Calculations on P4/mmm FeNi(001) on Pm-3m CsPbF3(100) with r2SCAN+rVV10 yield a shortest nearest-neighbour distance across the interface of 2.11 Å and an interfacial dipole of 1.46 eV.

With r2SCAN+rVV10, we obtain for a hexagonal Ti3Al(10-10)/cubic ZnTe(110) stack a shortest nearest-neighbour distance across the interface of 2.51 Å and an interfacial dipole of 0.02 eV.